First-principles data

r2SCANh predicts that BeZnP4 (P4_1) has a theoretical band gap of 1.90 eV.